{"formula": "tetragonal Dy5Ga3", "sg": "I4/mcm", "xc": "r2SCAN meta-GGA", "energy above hull [meV/atom]": 13, "states at Fermi level [per eV per atom]": 0.72, "unenhanced Sommerfeld coefficient [mJ/(mol K²)]": 13.52, "density [g/cm³]": 8.35, "net moment without 4f moments [μB per formula unit]": 0.65}